Simulation summary

- Co2V3 (C2/c): r²SCAN unit cell volume (Z = 4) 238.4 Å³
- CsCl-type cobalt aluminide: EAM (force field) unit cell volume 26.15 Å³, number of atoms in the cell 2
- rutile-type ruthenium(IV) oxide: LDA unit cell volume 60.74 Å³, number of atoms in the cell 6, volume per atom 10.12 Å³
- C2NbSi (P63mc): GGA-PBEsol unit cell volume 97.38 Å³, number of formula units Z 2
- Al2BInN4 (Pm): PET-OMAD-S (machine-learned potential) unit cell volume (Z = 1) 83.55 Å³, volume per atom 10.44 Å³
- InO7Ru2Y (Imma): r²SCAN (remark: not the ground state) unit cell volume (44 atoms) 511.5 Å³, volume per atom 11.62 Å³
- SnGe2Se3 (P21/m): rev-vdW-DF2 unit cell volume 304.4 Å³, number of formula units Z 2, volume per atom 25.37 Å³
- LaCu (Pnma): r²SCAN unit cell volume (Z = 4) 197.4 Å³